Formula & Space group & System & Method & Remark & Result \\
\hline
BaSeF & C2/m & (11-1) surface & r2SCAN & perhaps lowered by a distortion & surface energy per unit area 0.28 J/m2 \\
Ag$_{3}$SiSe$_{4}$(110) surface & I$\bar{4}$2m & Se termination above 2 Ag and, on the other side, AgSiSe$_{2}$ termination above Se & r2SCAN+rVV10 & - & average surface energy of the two slab faces 0.45 J/m2; average tensile surface stress (τ$_{11}$ + τ$_{22}$)/2 1.1 N/m \\